AlGa2Rh5 [Pbam] was studied in r2SCAN meta-GGA, where its width of hyperbolic range equals 0.00 eV and its mean interband ε2 from 800 to 2500 nm equals 53. Ni(NO3)2·6H2O [P-1] was studied in r²SCAN+U+rVV10, where its electron density of states mass equals 8.0 m_e, its effective density of conduction states at 300 K equals 5.7e+20 per cm³, its distance to the next conduction band of its spin equals 0.15 eV, its hole mass equals 16 m_e, its hole density of states mass equals 14 m_e and its effective density of valence states at 300 K equals 1.3e+21 per cm³. Within r2SCAN meta-GGA, Ce5Fe2B6 [R-3m] is found to have a density of 7.20 g/cm³. Within r²SCAN+rVV10, cubic CaO(100)/monoclinic Ta2O5(100) is found to have a work of separation of 1.05 J/m², a shortest distance across of 1.97 Å and an interface dipole of -2.63 eV. Within r2SCAN meta-GGA, BeSiN2 [Pmc21] is found to have a formation energy of -1.40 eV per atom. Ba3Ga4Pd4 [I-43m] was studied in r2SCAN meta-GGA, where its field gradient Vzz (Ba) equals -22.5 ×10²¹ V/m², its field gradient's asymmetry (Ba) equals 0.00, its quadrupole coupling size (Ba) equals 128 MHz, its highest NQR line (Ba) equals 64.1 MHz, its field gradient Vzz (Pd) equals -2.65 ×10²¹ V/m² and its field gradient's asymmetry (Pd) equals 0.00. BiCuS3 [Pnma] was studied in r2SCAN meta-GGA, where its volume equals 22.7 Å³ per atom. AlIn2Y6 [P-62m] was studied in r2SCAN meta-GGA, where its site moments (In) equals -0.06 μB and its site moments (Al) equals -0.03 μB. AlAuNb6 [Pm-3] was studied in r2SCAN meta-GGA, where its bulk modulus equals 177 GPa. N8Na3Ta3W [R-3m] was studied in r2SCAN meta-GGA, where its energy above hull equals 67 meV/atom, its cohesive energy equals 5.81 eV/atom, its density equals 8.00 g/cm³ and its formation energy with spin-orbit coupling equals -0.914 eV/atom. Ba3PtS2 [Immm] was studied in r²SCAN+rVV10, where its calculated least direct gap equals 2.31 eV and its calculated band gap with spin-orbit coupling equals 2.06 eV. NbO [Pm-3m] was studied in r²SCAN+rVV10, where its density equals 7.28 g/cm³, its energy above competing phases equals -49 meV/atom, its cohesive energy equals 7.07 eV/atom and its states at Fermi level equals 0.35 per eV per atom. When it is measured, the density is 7.26 g/cm³ (fcc) and the cohesive energy is 7.3 eV per atom (heat of atomization of crystalline solid). B3O9RbSr4 [Ama2] was studied in HSE06 hybrid DFT, where its calculated band gap equals 6.11 eV. Within r²SCAN + spin-orbit coupling, holes in AgCuHgSnTe4 [I-4] (remark: The undoped crystal's own electrons and holes change the coefficient by 10 μV/K or more up to 10²⁰ per cm³ at 300 K, up to 10²⁰ at 600 K and up to 10²⁰ at 900 K, and the second set's often at heavier doping and lower temperature too. Those values, of which some even have their sign reversed, hang on the overlap, and on giving electrons and holes the same relaxation time. r2SCAN can close a real gap. HSE06 gives these bands a gap of 0.11 eV) is found to have a Seebeck coefficient at 900 K (doping 1e+18 per cm³) of -32 μV/K, a Seebeck coefficient at 900 K (doping 1e+19 per cm³) of -27 μV/K, a Seebeck coefficient at 900 K (doping 1e+20 per cm³) of 26 μV/K and a Seebeck coefficient at 900 K (doping 1e+21 per cm³) of 93 μV/K. As2CoLaRh [P4/nmm] was studied in r2SCAN meta-GGA, where its colour CIELAB (L*) equals 73, its colour CIELAB (a*) equals 5, its colour CIELAB (b*) equals 4 and its colour CIELAB (C*) equals 6. CdIr2Ga2 [P4/mbm] was studied in r2SCAN meta-GGA, where its volume equals 15.5 Å³ per atom.